Simulation summary

[MACE-MPA-0 (machine-learned potential)] monoclinic Ga2ZnCu2Se5 (space group Cm, no. 8): volume of the unit cell = 458.3 Å³, number of atoms in the cell = 20